Calculated properties

Crystal; Space group; Method; Cell volume [Å³]; Number of atoms in the cell
CuTaO3; C2/m, no. 12; r2SCAN+U+rVV10; 548.8; 40